1. tetragonal Sr2ZnIn7 (P-4m2): r²SCAN mean Bader charge (Sr) 1.41 e, mean Bader charge (Zn) -0.23 e, mean Bader charge (In) -0.37 e